Calculated properties

compound, symmetry, theory, net magnetic moment μ [μ_B/atom]
NbO2F, #99, DFT-r2SCAN, 0.00